Calculations on Pb2NbSnS6 (P4/mmm) with PBE yield a volume of the unit cell of 246.2 Å³ and a number of formula units Z of 1. With r2SCAN, we obtain for Mo3WO8 (Pm-3m) a volume of the unit cell of 119.6 Å³ and a number of formula units Z of 1.